## Pd7Se2 (P21/c)
DFT (r2SCAN) results
volume of the unit cell: 284.6 Å³
number of atoms in the cell: 18

## triclinic barium monogermanide (P-1)
DFT (r2SCAN) results
volume of the unit cell: 249.7 Å³
number of atoms in the cell: 8